Computed values

- Zn3CdSe2Te2 [#8], biaxially strained by +2.4% in the (001) plane: GGA-PBEsol frequency of the lowest Γ-point optical mode (negative values denote imaginary frequencies) 39.10 cm⁻¹
- Mg2BC2 [#139]: PET-OMat-S (machine-learned potential) frequency of the lowest Γ-point optical mode (negative values denote imaginary frequencies) 211.7 cm⁻¹